Simulation summary

compound	symmetry	method	result
Nd₂O₂Se	P-3m1	PET-OMat-S+D3(BJ) (machine-learned potential)	unit cell volume 96.36 Å³; number of atoms in the cell 5; volume per atom 19.27 Å³
Ru₃OsP₂O₁₀	C2/m	DFT-r2SCAN	unit cell volume 368.3 Å³; number of formula units Z 2
CoNi2PdSi8	Pmm2	DFT-PBEsol	unit cell volume 161.9 Å³; number of atoms in the cell 12
YHfNi	P4/nmm	DFT-r2SCAN	unit cell volume 128.9 Å³; number of formula units Z 2; volume per atom 21.48 Å³